{"formula": "Ga2 Ge1 Te1", "sg": "I-42d, tetragonal", "xc": "AMSET without the carriers' screening of phonons (r²SCAN's bands fitted to HSE06's, with spin-orbit coupling)", "μ_p at 600 K from AMSET [cm2/V·s]": 124, "(S²σ)_max for hole doping (AMSET, T = 600 K) [μW/(cm K²)]": 32.9, "AMSET-predicted Seebeck coefficient α at n_h = 10¹⁹ cm⁻³ and T = 600 K [μV K⁻¹]": 333, "ZT_max (p-type, T = 600 K, κ_ph assumed)": 0.95, "AMSET hole mobility along the second-best axis at 600 K [cm2/V·s]": 126, "polar optical phonon scattering rate of holes in the pure crystal at 600 K [per ps]": 30.5}